First-principles data

Q: What does r²SCAN give for orthorhombic Ca2 In1 Lu1 Se4 [No. 65]?
A: The volume is 26.9 A^3/atom.

Q: What does r²SCAN give for tetragonal Pd3 Rh1 Zr8 [No. 123]?
A: The Zr 4d orbital occupancy per atom is 3.0, the centre of gravity of the occupied Zr 4d states with respect to the Fermi energy is -1.74 eV, the Rh 4d orbital occupancy per atom is 8.3, the centre of gravity of the occupied Rh 4d states with respect to the Fermi energy is -2.96 eV, the Pd 4d orbital occupancy per atom is 9.2 and the centre of gravity of the occupied Pd 4d states with respect to the Fermi energy is -3.82 eV.

Q: What does r²SCAN give for tetragonal O4 Rh1 Sb1 [No. 109]?
A: The powder SHG coefficient is 47.5 pm/V, the max. d_SHG (all polarizations parallel) is 62.7 pm/V and the Miller δ is 0.255 pm/V.

Q: What does r²SCAN give for tetragonal Be2 S1 Te1 [No. 122]?
A: The root mean square atomic displacement (Be, ∥ c, 298 K) is 0.092 Å, the rms thermal displacement of Be atoms normal to the c axis at 298 K is 0.092 Å, the root mean square atomic displacement (Te, ∥ c, 298 K) is 0.076 Å, the rms thermal displacement of Te atoms normal to the c axis at 298 K is 0.075 Å, the root mean square atomic displacement (S, ∥ c, 298 K) is 0.077 Å and the rms thermal displacement of S atoms normal to the c axis at 298 K is 0.076 Å.